Computed values

TbCs₃F₆(110) surface (space group #225), outermost layer 2 F, subsurface Cs₃TbF₂, from the bulk band edges
functional: HSE06 hybrid DFT
remark: 4f levels left out
surface electron affinity χ: 0.62 eV